| formula | space group | functional | bulk modulus (K) [GPa] |
|---|---|---|---|
| Ba₂LaSbO₆ | No. 225 | r²SCAN | 131 |
| Y5Co | C2/m | r²SCAN | 42.5 |
| VRhPt₄ | No. 36 | r²SCAN | 247 |
| MgZr₄O₉ | No. 12 | r²SCAN | 169 |
| Nb₁₅MoO₄₀F | No. 5 | r²SCAN | 166 |
| La₃PdZn₃ | No. 44 | r²SCAN | 45.4 |
| CuNb3O8 | P21/c | r²SCAN | 138 |
| barium metatantalate (BaTa₂O₆) | No. 55 | r²SCAN | 125 |
| SnB₅O₇F₃ | No. 36 | r²SCAN | 37.0 |
| Sr₂IrPd₃As₄ | No. 115 | r²SCAN | 95.7 |
| gadolinium copper oxide (Gd₂CuO₄) | No. 139 | r²SCAN | 153 |
| LiRu₂O₄ | No. 62 | r²SCAN | 131 |